{"formula": "Aurivillius-phase Bi2NbO5F", "sg": "Pca2_1", "xc": "r²SCAN", "c-axis electron effective mass [m_0]": 0.44, "electron effective mass me* along the a direction [m_0]": 0.47}
{"formula": "silver hexafluorogermanate", "sg": "P2_1/c", "xc": "r²SCAN", "electron effective mass at 8° from the a axis [m_0]": 0.52, "me*[010] [m_0]": 0.54, "effective mass of electrons at an angle of 8° to the normal of the ab plane [m_0]": 0.55}